Simulation summary

We ran DFT-r2SCAN on Mn$_2$Pd$_8$Te (C2/m) and found that its electrons per atom (filled shells, Mn 3d) is 5.4, its band centre from the Fermi level (filled shells, Mn 3d) is -3.18 eV, its electrons per atom (filled shells, Pd 4d) is 9.4, its band centre from the Fermi level (filled shells, Pd 4d) is -2.76 eV, its electrons per atom (filled shells, Te 5s) is 1.7 and its band centre from the Fermi level (filled shells, Te 5s) is -12.51 eV. We ran DFT-r2SCAN on NaCdAs (Pnma) and found that its electrons per atom (filled shells, Cd 4d) is 10, its band centre from the valence band top (filled shells, Cd 4d) is -8.92 eV, its electrons per atom (filled shells, As 4s) is 1.8, its band centre from the valence band top (filled shells, As 4s) is -10.52 eV, its electrons per atom (filled shells, As 4p) is 4.7 and its band centre from the valence band top (filled shells, As 4p) is -2.19 eV. When TiNi$_2$B$_4$ (Immm) is calculated with DFT-r2SCAN, the electrons per atom (filled shells, Ti 3d) is 2.9, the band centre from the Fermi level (filled shells, Ti 3d) is -3.34 eV, the electrons per atom (filled shells, Ni 3d) is 8.7, the band centre from the Fermi level (filled shells, Ni 3d) is -2.91 eV, the electrons per atom (filled shells, B 2p) is 2.7 and the band centre from the Fermi level (filled shells, B 2p) is -5.43 eV. We ran r2SCAN+rVV10 on AsSeI (P2$_1$/c) and found that its electrons per atom (filled shells, As 4s) is 1.9, its band centre from the valence band top (filled shells, As 4s) is -10.15 eV, its electrons per atom (filled shells, As 4p) is 2.8, its electrons per atom (filled shells, Se 4p) is 4.2, its band centre from the valence band top (filled shells, Se 4p) is -2.60 eV and its electrons per atom (filled shells, I 5p) is 5.2. When RbCrCl3 (C2/c) is calculated with r2SCAN+U+rVV10, the electrons per atom (filled shells, Rb 4p) is 6.0, the band centre from the valence band top (filled shells, Rb 4p) is -10.86 eV, the electrons per atom (filled shells, Cr 3d) is 4.6, the band centre from the valence band top (filled shells, Cr 3d) is -2.10 eV, the electrons per atom (filled shells, Cl 3p) is 5.6 and the band centre from the valence band top (filled shells, Cl 3p) is -3.81 eV. We ran DFT-r2SCAN on La$_5$Pt$_4$Au (Immm) and found that its electrons per atom (filled shells, La 5d) is 2.0, its band centre from the Fermi level (filled shells, La 5d) is -2.81 eV, its electrons per atom (filled shells, La 4f) is 0.2, its band centre from the Fermi level (filled shells, La 4f) is -2.55 eV, its electrons per atom (filled shells, Pt 5d) is 9.0 and its band centre from the Fermi level (filled shells, Pt 5d) is -3.47 eV. When SrCdGeS$_4$ (Ama2) is calculated with r2SCAN+rVV10, the electrons per atom (filled shells, Cd 4d) is 10, the band centre from the valence band top (filled shells, Cd 4d) is -7.61 eV, the electrons per atom (filled shells, Ge 4s) is 1.2, the band centre from the valence band top (filled shells, Ge 4s) is -9.83 eV, the electrons per atom (filled shells, Ge 4p) is 2.2 and the electrons per atom (filled shells, S 3p) is 4.9. When LaCoNi2 (R3m) is calculated with DFT-r2SCAN, the electrons per atom (filled shells, Ni 3d) is 8.8 and the band centre from the Fermi level (filled shells, Ni 3d) is -2.06 eV. We ran r2SCAN+rVV10 on C$_8$H$_{16}$O$_5$Sn (C2/c) and found that its electrons per atom (filled shells, C 2p) is 2.9, its band centre from the valence band top (filled shells, C 2p) is -4.07 eV, its electrons per atom (filled shells, O 2p) is 4.7 and its band centre from the valence band top (filled shells, O 2p) is -3.86 eV. We ran r2SCAN+rVV10 on K2CeAg2Se4 (C2/m) and found that its electrons per atom (filled shells, K 3p) is 6.0, its band centre from the valence band top (filled shells, K 3p) is -13.87 eV, its electrons per atom (filled shells, Ag 4d) is 9.8, its band centre from the valence band top (filled shells, Ag 4d) is -3.87 eV, its electrons per atom (filled shells, Ce 5d) is 2.2 and its electrons per atom (filled shells, Ce 4f) is 1.1. We ran DFT-r2SCAN on Zr2CuGa2 (C2/m) and found that its electrons per atom (filled shells, Zr 4d) is 3.0, its band centre from the Fermi level (filled shells, Zr 4d) is -1.67 eV, its electrons per atom (filled shells, Cu 3d) is 9.6, its band centre from the Fermi level (filled shells, Cu 3d) is -3.45 eV, its electrons per atom (filled shells, Ga 4s) is 1.1 and its band centre from the Fermi level (filled shells, Ga 4s) is -6.73 eV. We ran DFT-r2SCAN on Sc$_2$Nb (C2/m) and found that its electrons per atom (filled shells, Sc 3d) is 1.8, its band centre from the Fermi level (filled shells, Sc 3d) is -1.11 eV, its electrons per atom (filled shells, Nb 4d) is 4.5 and its band centre from the Fermi level (filled shells, Nb 4d) is -1.46 eV.